Hf1 Mn1 Ti2 [Immm] by r²SCAN -> imaginary dielectric function ε2 (interband only) at 3 eV 20, imaginary dielectric function ε2 (interband only) at 5 eV 11